DFT results

| formula | space group | case | functional | remark | result |
|---|---|---|---|---|---|
| HfSnS3Se | P3m1 | P substituting for S (site 4 of 6), 1 in 18 | DFT-r2SCAN | - | total spin magnetic moment of the cell 1 μ_B; largest on-site spin moment 0.454 μ_B |
| Pu2Pd2In | #127 | (100) slab, 3.7-Å-thick slab | PBEsol+SOC | not the ground state | surface energy 1.37 J m⁻² |
| K2CaH3F | #71 | ε_biax = -0.5% in the (001) plane | DFT-HSE06 | - | lowest q = 0 optical phonon frequency ν_opt (minus sign if imaginary) 63.61 cm-1 |
| NbP2Se8 | #118 | - | r²SCAN+rVV10 | - | V/N 28.1 Å³ per atom |